Computed values

r2SCAN shifted to the HSE06 gap gives Na₂BiSbO₄ (C2) a n_b(589 nm) of 2.13, a principal refractive index at 589 nm (axis inclined 20° to c) of 2.29 and a refractive index at 589 nm in a direction 59° from the a axis of 2.40.

r2SCAN + spin-orbit coupling predicts that n-type carriers in PtSeS (P3m1) (remark: The undoped crystal's own electrons and holes change the coefficient by 10 μV/K or more up to 10¹⁸ per cm³ at 300 K, up to 10¹⁹ at 600 K and up to 10²⁰ at 900 K, and the second set's often at heavier doping and lower temperature too. Those values hang on the gap, and on giving electrons and holes the same relaxation time. r2SCAN usually makes a gap too narrow. HSE06 gives these bands a gap of 0.58 eV) has a Seebeck coefficient S at T = 600 K and doping concentration 1e+18 cm⁻³ of -170 uV/K, a Seebeck coefficient S at T = 600 K and doping concentration 1e+19 cm⁻³ of -313 uV/K, a Seebeck coefficient S at T = 600 K and doping concentration 1e+20 cm⁻³ of -288 uV/K and a Seebeck coefficient S at T = 600 K and doping concentration 1e+21 cm⁻³ of -145 uV/K.

r2SCAN+rVV10 with HSE06 band edges gives I on Se's site in BiSe2 (C2/m) (site 4i at 0.31 0 0.38, in the growth that favours it most) a ΔH_f (E_F = E_VBM + E_g/2) of 1.06 eV.

r²SCAN predicts that a P atom occupying a S lattice site (P_S) (site 2 of 3) in La₃CuGeS₇ (P6₃) (1 in 14) has a total spin magnetic moment of the cell of 1 μ_B and a largest local magnetic moment (spin contribution) of 0.282 μ_B.

r2SCAN+U gives Na₉U₃Si₄O₂₀F₂ (P2/m) an energy above the convex hull of 0.0 meV per atom and a volumetric mass density of 4.53 g/cc.

r²SCAN predicts that La₂PdGa₃ (P6₃/mmc) has a ⟨V_Bader⟩(La) of 22.6 Å3, a ⟨V_Bader⟩(Pd) of 21.6 Å3 and a ⟨V_Bader⟩(Ga) of 19.7 Å3.

r2SCAN + spin-orbit coupling predicts that holes in YF3 (P63/m) has a Seebeck coefficient S at T = 300 K and doping concentration 1e+18 cm⁻³ of 712 uV/K, a Seebeck coefficient S at T = 300 K and doping concentration 1e+19 cm⁻³ of 513 uV/K, a Seebeck coefficient S at T = 300 K and doping concentration 1e+20 cm⁻³ of 316 uV/K and a Seebeck coefficient S at T = 300 K and doping concentration 1e+21 cm⁻³ of 127 uV/K.

r2SCAN+U+rVV10 gives caledonite Pb₅Cu₂(CO₃)(SO₄)₃(OH)₆ a d_NN(H–O) of 0.97 Å, a d_NN(C–O) of 1.28 Å, a d_NN(S–O) of 1.48 Å, a d_NN(Cu–O) of 1.96 Å and a d_NN(Pb–O) of 2.36 Å.

HSE gives the Bi–N complex (Bi_Si–Nᵢ) in c-silicon a (2+/+) defect level above the top of the valence band of 0.16 eV, a (2+/+) defect level below the bottom of the conduction band of 0.98 eV, a (+/0) defect level above the top of the valence band of 0.35 eV and a donor ionization energy (+/0) of 0.80 eV.

r²SCAN predicts that Rb₂Te (rubidium telluride) (P6₃/mmc) has a formation enthalpy of -1.18 eV atom⁻¹.

GGA-PBEsol gives a slab model of the (110) surface of Ru₂CoCuAl₄ (about 8 Å thick, with Ni for the outermost Al) a mean nearest-neighbour (NN) spacing of 2.426 Å, a vertical height h between the lowest and highest atoms of 6.205 Å and a first-neighbor distance from a substitutional site to the film's host atoms of 2.359 Å.

r²SCAN predicts that Ba3Y2H12 (P4/mbm) has a total magnetic moment per atom of 0.00 μB/atom.

r2SCAN+U gives Ca₂Ni₉O₁₃ (C2/m) a total magnetic moment per atom of 0.42 μB/atom.

r²SCAN gives MnTiN (P4/nmm) a volumetric mass density of 5.81 g/cc, an energy above the lowest-energy combination of other phases of 90 meV per atom, a cohesive energy (E_coh) of 5.44 eV atom⁻¹ and a density of states at the Fermi energy of 0.52 per eV per atom.

r²SCAN predicts that NbIr₇ (Fm-3m) (on the lattice of ZrIr7) has a mean nearest-neighbour (NN) spacing of 2.756 Å and a mean Nb-site bond distance (CN = 12) of 2.756 Å.

r²SCAN gives CrB-type LuGa a stiffness coefficient c11 of 125 GPa, a stiffness coefficient c12 of 44.5 GPa, a stiffness coefficient c13 of 59.5 GPa, a stiffness coefficient c22 of 169 GPa, a stiffness coefficient c23 of 40.0 GPa and a stiffness coefficient c33 of 134 GPa.